crystal & symmetry & case & theory & remark & result \\
\hline
kilchoanite (Ca$_3$Si$_2$O$_7$) & - & electrons & HSE06 + spin-orbit coupling & - & Seebeck coefficient at 300 K (doping 1e+18 per cm³) -405 μV/K; Seebeck coefficient at 300 K (doping 1e+19 per cm³) -215 μV/K; Seebeck coefficient at 300 K (doping 1e+20 per cm³) -68 μV/K \\
Mn5Si3-type Y$_5$Si$_3$ & - & Co dopant on a Si site, 1 in 12 & HSE06 & doubtful: it includes the strain energy of another functional's geometry & substitution energy 3.19 eV \\
tetragonal SrLaY$_2$Ru & P4/mmm & - & r²SCAN & - & colour CIELAB (L*) 74; colour CIELAB (a*) 1; colour CIELAB (b*) -7; colour CIELAB (C*) 7 \\
trigonal MnRhAsO$_6$ & P$\bar{3}$1c & - & r2SCAN+U & - & field gradient's asymmetry (O) 0.28; quadrupole coupling size (O) 6.86 MHz; highest NQR line (O) 2.03 MHz \\
Ni5PtN2 & Cmmm & - & r²SCAN & - & formation energy 0.03 eV per atom \\
monoclinic Rb$_3$Ba$_2$NpO$_6$ & C2/m & - & r²SCAN & - & magnetisation 0.095 T \\
PbS2 & I4/mcm & - & r2SCAN+rVV10 & - & computed least direct gap 1.00 eV \\
hexagonal TlNiF$_3$ & P6$_3$/mmc & - & r2SCAN+U & - & highest mode slope 11.0 cm-1/GPa; highest mode Gruneisen parameter 1.61; least Gruneisen parameter of modes from 50 cm-1 0.0; bulk modulus 75 GPa \\